First-principles data

- CrF2 [P21/c, no. 14]: revPBE volume of the unit cell 92.22 Å³, number of atoms in the cell 6
- thortveitite-type Mn2P2O7 [C2/m, no. 12]: r2SCAN+rVV10 unit cell volume (Z = 2) 249.5 Å³, volume per atom 11.34 Å³
- Nb3Ru2Al [P4/mmm, no. 123]: LDA unit-cell volume 93.65 Å³, number of formula units Z 1
- In2GaAlP4 [R3m, no. 160]: r²SCAN unit cell volume (hexagonal axes) 551.5 Å³, number of formula units Z 3
- Hg2ZnSe3 [C2, no. 5]: SevenNet-0+D3(BJ) (machine-learned potential) unit-cell volume 295.4 Å³, number of atoms in the cell 12, volume per atom 24.62 Å³
- Ag2GeSTe2 [Cmc21, no. 36]: HSE cell volume 676.2 Å³, number of atoms in the cell 24, volume per atom 28.17 Å³
- Hf5Mn4Ga [P4/mmm, no. 123]: MACE-MPA-0 (machine-learned potential) unit cell volume (10 atoms) 164.8 Å³, volume per atom 16.48 Å³
- Sr2AgIn3 [Cm, no. 8]: r²SCAN volume of the conventional unit cell 344.2 Å³, number of formula units Z 2, volume per atom 28.68 Å³
- Na2AgSn2 [I41/amd, no. 141]: r2SCAN+rVV10 unit cell volume (Z = 4) 485.8 Å³
- zircon-type ScVO4 [I41/amd]: HSE conventional cell volume (Z = 4) 281.4 Å³
- K3MnO4 [I-42m, no. 121]: GGA-PBEsol volume of the unit cell 288.5 Å³, number of atoms in the cell 16, volume per atom 18.03 Å³
- TaMn2 [P63/mmc, no. 194]: GGA-PBEsol unit cell volume 152.1 Å³, number of formula units Z 4
- K5V10O4F17 [Cmm2]: r2SCAN+U volume of the unit cell 952.6 Å³, number of atoms in the cell 72, volume per atom 13.23 Å³
- Ba2CaS3 [P-3m1, no. 164]: vdW-DF-cx unit cell volume 173.8 Å³, number of atoms in the cell 6
- ordered CdS0.5Te0.5 [R-3m, no. 166]: GGA-PBEsol unit cell volume (hexagonal axes, 12 atoms) 280.1 Å³
- Co2Mn [I4/mcm, no. 140]: GGA-PBEsol cell volume 129.4 Å³, number of formula units Z 4
- La2Pd2O5 [P42/m, no. 84]: r2SCAN+rVV10 conventional cell volume 250.6 Å³, number of formula units Z 2
- B19 TiPt [Pmma]: WC cell volume (Z = 2) 60.91 Å³
- Cu2AuSn [Ama2, no. 40]: r²SCAN conventional cell volume (Z = 4) 256.3 Å³
- CsPr2LuRe2O12 [R-3, no. 148]: r2SCAN0 unit cell volume (hexagonal axes, 54 atoms) 1006 Å³
- In4P3As [Cm]: GFN1-xTB (tight binding) cell volume 430.7 Å³, number of formula units Z 2
- ordered In0.875Al0.125P [F-43m, no. 216]: r²SCAN unit cell volume 1603 Å³, number of atoms in the cell 64, volume per atom 25.04 Å³
- B4BiAsSb2 [Amm2]: vdW-DF2 cell volume (16 atoms) 306.1 Å³
- In2Ga2BN5 [I-4m2, no. 119]: GGA-PBEsol unit-cell volume (Z = 2) 230.9 Å³